AgHF₂ (silver bifluoride) (space group P6₃/mmc), (0001)-plane biaxial strain: +0.8% by DFT-r2SCAN => calculated E_g^dir 2.001 eV
GaInNAs(112̄0) (space group R3m), 5.6 Å thick film by DFT-HSE06 => calculated E_g^dir 1.202 eV